First-principles data

Ta5Si3N (P6_3/mcm, #193) / r2SCAN, from the Fermi surface / direction-averaged plasma frequency: 3.76 eV
Ir-Zr-Ga compound Ir2ZrGa (I4/mmm, #139) / r2SCAN / optical absorption per unit volume of a small spherical particle in water between 400 and 700 nm: 10 μm²/μm³ / optical absorption per unit volume of a small spherical particle in water between 700 and 1350 nm: 2.5 μm²/μm³